Lu(OH)3 (space group R3c) by r2SCAN+D4 => density 5.32 g/cm³, energy above competing phases 50 meV/atom
AlNi$_2$Si$_3$ (space group #160) by DFT-r2SCAN => density 4.78 g/cm³, energy above competing phases -22 meV/atom, cohesive energy 4.96 eV/atom, states at Fermi level 0.16 per eV per atom
SbTe(10-10) (space group #164), 12.4 Å film by DFT-PBEsol => mean distance to the nearest neighbour 2.895 Å, distance between the film's outermost nuclei 11.99 Å, shortest distance between two atoms 2.697 Å
YLiSe$_2$ (space group #166) by DFT (LDA) => mean electron effective mass 0.38 electron masses